Crystal  Space group  Case  Theory  Remark  Result
double perovskite NaLa$_{2}$TaO$_{6}$  -  ε_[100] = +2%, uniaxial  HISS  -  calculated electronic band gap 6.50 eV
W$_{3}$S$_{2}$Se$_{2}$Te$_{2}$  P3m1, No. 156  at 1.5 GPa  HSE06+D3  -  lattice constant a 3.279 Å; c lattice constant 19.90 Å; crystal density 9.218 g/cm3; mean nearest-neighbor separation 2.503 Å; minimum distance from W to its nearest neighbors 2.402 Å; longest W bond length in the first coordination shell 2.685 Å
AlB2-type scandium diboride  P6/mmm, No. 191  (10$\bar{1}$1) facet, 12.8 Å thick film  HSE06  doubtful: it includes the strain energy of another functional's geometry  E$_{surf}$ 2.53 J/m^2
trechmannite AgAsS$_{2}$  -  -  r²SCAN  -  average on-site force constant of Ag 34 N/m; average on-site force constant of As 172 N/m; average on-site force constant of S 119 N/m
CdSb$_{6}$S$_{8}$I$_{4}$  P$\bar{1}$, No. 2  -  r2SCAN+rVV10  -  calculated electronic band gap 1.73 eV
SrVP  P4/nmm  -  r2SCAN+rVV10  -  shortest V–P distance 2.44 Å; shortest Sr–P distance 3.06 Å
Al3BN2P2  P-4m2  -  rMGGAC  -  calculated electronic band gap 0.96 eV
TiV$_{2}$B$_{2}$  P4/mbm, No. 127  -  r²SCAN  -  imaginary part of the dielectric constant due to interband transitions at 3 eV 20; imaginary part of the dielectric constant due to interband transitions at 5 eV 13
Mn$_{3}$Al$_{2}$C  P4$_{1}$32, No. 213  double counting: fixed, bands: r2scan, kelvin: 600  r2SCAN+DMFT at 600 K with a fixed double counting  -  magnetic-ion PDOS normalized to the total DOS at the poorer DMFT gap edge (0 when the gap is absent or determined by a wide band) 0.00 %
Ba$_{3}$GeO$_{5}$  I4/mcm, No. 140  neutral germanium vacancy defect, Ge-rich  r²SCAN  -  Δμ$_{tot}$ 0.0 μB
apatite-type Ca$_{5}$(PO$_{4}$)$_{3}$Br  -  -  r²SCAN  -  rms thermal displacement of Ca atoms parallel to c at 298 K 0.078 Å; rms thermal displacement of Ca atoms normal to the c axis at 298 K 0.098 Å; rms thermal displacement of P atoms parallel to c at 298 K 0.073 Å; rms thermal displacement of P atoms normal to the c axis at 298 K 0.073 Å; rms thermal displacement of O atoms parallel to c at 298 K 0.100 Å; rms thermal displacement of O atoms normal to the c axis at 298 K 0.106 Å
theta-CuGa$_{2}$  P4/mmm, No. 123  (100) facet, outermost layer half a plane of Ga, subsurface Cu  r²SCAN  -  work function φ 4.37 eV
MnTe  F-43m  (100) surface  r²SCAN  -  E$_{surf}$ 0.42 J/m^2
Er$_{3}$Cu$_{3}$Sb$_{4}$  I$\bar{4}$3d, No. 220  -  r²SCAN  -  B/G ratio 1.52; longitudinal wave speed c$_{L}$ 4.18 km/s; transverse wave speed c$_{T}$ 2.48 km/s; mean acoustic wave velocity 2.74 km/s; Debye temperature 294 K; κ$_{ph}$,min 0.66 W/(m K)
MgPt4PdSb  P4/mmm  +1.5% biaxial strain in the (001) plane, other dimensions held  HSEsol  -  near-Fermi-level density of states (DOS, window half-width ≈ 0.2 eV) 0.267 states/eV per atom
Ba2SnPbO6  C2/m  -  GGA-PBEsol  -  lowest Γ-point phonon frequency excluding acoustic modes (imaginary reported as negative) 55.61 1/cm